chalcopyrite CuBSe2 in I-42d; r2SCAN; distance to the convex hull 42 meV/atom; energy of cohesion 3.97 eV/atom; mass density 5.71 g/cc